First-principles data

Sc2CrH6 [Fm-3m]; r²SCAN; cell volume V (Z = 4) 279.6 Å³
aluminum phosphide (AlP) [P42/mnm, No. 136]; r²SCAN+D3(BJ)-ATM; volume of the unit cell 170.2 Å³; number of atoms in the cell 8
hafnium diantimonide (HfSb2) [P4/nmm, No. 129]; OFR2; volume of the unit cell 142.0 Å³; number of atoms in the cell 6; volume per atom 23.67 Å³
AgSSe [P2/m, No. 10]; r²SCAN; cell volume 131.6 Å³; number of atoms in the cell 6
CuAu-type silver indium sulfide; PET-OMat-S (machine-learned potential); cell volume V 100.7 Å³; number of formula units Z 1
CsCl-type RuZr; PBE; cell volume V (2 atoms) 34.89 Å³
Mo3Sb7 [Im-3m]; r²SCAN+D4; unit cell volume (Z = 4) 881.2 Å³
Ag4KNaO8V2 [P-1, No. 2]; r²SCAN+rVV10; unit cell volume 240.5 Å³; number of formula units Z 1
phosphorus (P) [I4/mmm, No. 139]; rev-vdW-DF2; volume of the conventional unit cell 31.09 Å³; number of atoms in the cell 2
DyInSe2 [R-3m, No. 166]; SevenNet-0 (machine-learned potential); cell volume (hexagonal axes, Z = 3) 346.5 Å³
In2Al2BAs5 [R3m]; r²SCAN; cell volume V (hexagonal axes) 699.2 Å³; number of atoms in the cell 30
CaCrO2 [P4/mmm]; r²SCAN (remark: not the ground state); conventional cell volume 48.82 Å³; number of formula units Z 1
rock-salt germanium selenide [Fm-3m, No. 225]; r²SCAN+rVV10; conventional cell volume (Z = 4) 175.4 Å³
Al2Ga2InN6Sc [Cm, No. 8]; PBE; unit cell volume 298.8 Å³; number of atoms in the cell 24
InMo2Sn3 [Fmm2, No. 42]; r²SCAN; volume of the unit cell (24 atoms) 502.3 Å³; volume per atom 20.93 Å³
BeCaN2Zn [P3m1, No. 156]; r²SCAN; volume of the conventional unit cell (Z = 1) 54.80 Å³; volume per atom 10.96 Å³
Cd2FeMn7Ta2 [Pm, No. 6]; MACE-MPA-0 (machine-learned potential); volume of the conventional unit cell (Z = 1) 161.6 Å³
B2 AlNi [Pm-3m, No. 221]; PBEsol; conventional cell volume 23.46 Å³; number of atoms in the cell 2; volume per atom 11.73 Å³
Ag2Ir4KSc5 [P4/mmm, No. 123]; r²SCAN; unit cell volume 225.4 Å³; number of formula units Z 1
CuGaHg2Te4 [Pmn21, No. 31]; r²SCAN+rVV10; volume of the unit cell (16 atoms) 490.2 Å³
AlGaNa [P4/nmm, No. 129]; PBE+D3(BJ); conventional cell volume (6 atoms) 125.8 Å³; volume per atom 20.96 Å³
AgTlSSe [I212121]; r²SCAN; unit cell volume (16 atoms) 437.9 Å³
Co2Pt [Pnma, No. 62]; PBEsol; cell volume V (Z = 4) 145.4 Å³
wurtzite gallium arsenide [P63mc, No. 186]; HISS; conventional cell volume 89.75 Å³; number of formula units Z 2